Computed values

r2SCAN, harmonic, at constant volume predicts that LaTmO3 (Pnma) has a r²SCAN-calculated harmonic lattice heat capacity Cv at 298 K of 105.0 J/(mol K).
r2SCAN gives orthorhombic Mn5Ir (Amm2) an energy above hull (E_hull) of 29 meV/atom, an E_coh of 4.09 eV per atom, a DOS at the Fermi level of 0.72 per eV per atom, a band-structure Sommerfeld coefficient γ_band of 10.20 mJ/(mol K²), a calculated density of 9.10 g/cm^3 and a formation energy with SOC of -0.213 eV per atom.
r2SCAN predicts that tetragonal La2Pt4ZnSb3 (P-4m2) has an energy above hull (E_hull) of 33 meV/atom, an E_coh of 4.96 eV per atom, a DOS at the Fermi level of 0.43 per eV per atom, a band-structure Sommerfeld coefficient γ_band of 10.2 mJ/(mol K²), a calculated density of 11.27 g/cm^3 and a formation energy with SOC of -0.966 eV per atom.
r2SCAN, harmonic, at constant volume predicts that cubic Au3Cd (Pm-3m) has a r²SCAN-calculated harmonic lattice heat capacity Cv at 298 K of 98.4 J/(mol K).
PBEsol+DMFT predicts that the (111) face of cubic Ni6Zn2N (Fm-3m) (8.3 Å film) has a coefficient of the T-linear term in the electronic heat capacity of 19.080 mJ/(mol K²).
PBEsol+DMFT gives tetragonal CuGa2S4 (I-4) a coefficient of the T-linear term in the electronic heat capacity of 11.529 mJ/(mol K²).
PBEsol+DMFT gives hexagonal V2CSb (P6_3/mmc) (on the lattice of Ti2CSb) a coefficient of the T-linear term in the electronic heat capacity of 12.292 mJ/(mol K²).
r2SCAN predicts that monoclinic CaAuIn3 (P2_1/m) has an energy above hull (E_hull) of 61 meV/atom, an E_coh of 3.01 eV per atom, a DOS at the Fermi level of 0.33 per eV per atom, a band-structure Sommerfeld coefficient γ_band of 3.90 mJ/(mol K²), a calculated density of 7.64 g/cm^3 and a formation energy with SOC of -0.476 eV per atom.
r2SCAN predicts that hexagonal K3TaF8 (P6_3mc) has a vib. entropy (50 K) of 43 J/(mol K), a vib. entropy (100 K) of 120 J/(mol K), a vib. entropy (200 K) of 250 J/(mol K), a vib. entropy (298 K) of 347 J/(mol K), a vib. entropy (600 K) of 539 J/(mol K) and a vib. entropy (1000 K) of 688 J/(mol K).
r2SCAN predicts that rhombohedral ordered Zr0.5Ti0.5N (R-3m) has a vib. entropy (50 K) of 1.0 J/(mol K), a vib. entropy (100 K) of 6.6 J/(mol K), a vib. entropy (200 K) of 21.8 J/(mol K), a vib. entropy (298 K) of 35.4 J/(mol K), a vib. entropy (600 K) of 65.6 J/(mol K) and a vib. entropy (1000 K) of 90.0 J/(mol K).
r2SCAN gives tetragonal BaIrAsF (P4/nmm) an energy above hull (E_hull) of 0.0 meV/atom, an E_coh of 5.27 eV per atom, a DOS at the Fermi level of 0.33 per eV per atom, a band-structure Sommerfeld coefficient γ_band of 3.08 mJ/(mol K²), a calculated density of 8.64 g/cm^3 and a formation energy with SOC of -2.030 eV per atom.
In experiments on TiSi2 (Fddd), the plasma energy is 4.2 eV (optical). In experiments on TiSi2 (face-centred orthorhombic, Fddd), the Sommerfeld coefficient is 3.36 mJ/(mol K²) (single crystal, low-temperature heat capacity). r2SCAN predicts that C40 TiSi2 has a superconducting gap Δ of 0.019 meV, a London length λL of 45 nm, a SC coherence length (ξ) of 4900 nm, a phonon-enhanced Sommerfeld coefficient of 3.7 mJ/(K² mol of formula units), a N(EF) for both spins of 0.39 per eV per atom and an unscreened plasma energy ħω_pl of 5.0 eV.